intermetallic SrY2Ag [P4mm]; r2SCAN; bulk modulus K: 35 GPa
hafnium zirconium oxide HfZrO [P3m1]; PBEsol; bulk modulus K: 182 GPa